## In4Ga3Sb7 (#160)
PET-OMAD-S (machine-learned potential) results
ΔEf: -0.08 eV atom⁻¹

## silicon-I, Sn_Si center, under the most favorable growth conditions for the defect
r2SCAN with HSE06 band edges results
formation energy E_f of the defect with charge 0 for a Fermi level at the top of the valence band: 0.66 eV

## 3C-SiC (110) covered by SrVO3
r2SCAN with HSE06 band edges results
remark: this method failed its lab check
Schottky barrier to the conduction band: 0.48 eV
Schottky barrier to the valence band: 1.74 eV

## BeMgZn2Te4 (#111)
r2SCAN+D3(BJ)-ATM results
static k value: 9.2

## copper(II) oxide (#87), calculated at 600 K
DFT (r2SCAN) results
third-order anharmonic force in classically sampled thermal configurations as a percent of the harmonic force: 28
percentage contribution of four-phonon processes to the scattering of heat-carrying phonons: 14
percentage contribution of tunneling to thermal conductivity: 3

## alpha-quartz GeO2 (P3121), Ni substituting for Ge, 1 in 9
N12 results
remark: doubtful: it includes the strain energy of another functional's geometry
ΔE_sub: 5.96 eV

## Rb2NaLuF6 (#87)
DFT-PBEsol results
lowest optical-branch frequency at the BZ center (negative for an imaginary mode): 22.27 cm⁻¹
direction-averaged optical dielectric constant: 2.167
direction-averaged n(0): 1.472
birefringence (ne − no): 0.003

## MgCdZn2S4 (P3m1)
DFT-PBEsol results
bulk modulus B0: 67 GPa